We ran r²SCAN on NbO5V (space group Pnma) and found that its magnetization M is 0.00 μB/atom.